Calculated properties

GW (G0W0@r2SCAN) run on tetragonal ordered Sn₀.₂₅Ge₀.₂₅Si₀.₅ (I4̄2d, no. 122) finished: calculated least direct gap = 1.32 eV, quasiparticle weight at valence top = 0.77, quasiparticle weight at conduction bottom = 0.78, calculated band gap with spin-orbit coupling = 1.08 eV, calculated least direct gap with spin-orbit coupling = 1.25 eV